Computed values

Within DFT-r2SCAN, BaCa2Pt [Cmcm] is found to have an Im ε_inter at ħω = 0.5 eV of 47, an Im ε_inter at ħω = 0.75 eV of 37, an Im ε_inter at ħω = 1 eV of 29, an Im ε_inter at ħω = 1.25 eV of 23, an Im ε_inter at ħω = 1.5 eV of 16 and an Im ε_inter at ħω = 2 eV of 9.0.

Within DFT-r2SCAN, La2Ni4Al3 [Cmce] is found to have a lightness (L*) of 79, a CIE 1976 a* coordinate of 1, a b* value of 3 and a C*_ab of 3.